DFT results

1. ordered Ga0.5Al0.5Sb [R3m]: DFT-r2SCAN Frohlich mass (hole) 0.35 m_e, Frohlich mass (electron) 0.065 m_e